First-principles data

At the r2SCAN level, Fe3Al2 (space group I41/amd, no. 141) shows a volume of the conventional unit cell (40 atoms) of 496.8 Å³ and a volume per atom of 12.42 Å³.
At the PBEsol level, NiAg3Cu2Al8 (space group Pm, no. 6) shows a volume of the unit cell of 207.3 Å³, a number of atoms in the cell of 14 and a volume per atom of 14.81 Å³.
According to SevenNet-l3i5 (machine-learned potential), Sn2TaGeO8 (space group Pmm2, no. 25) has a unit cell volume of 140.4 Å³ and a number of atoms in the cell of 12.
According to r2SCAN, MgAs2O6 (space group P-31m, no. 162) has a unit cell volume (Z = 1) of 89.64 Å³ and a volume per atom of 9.960 Å³.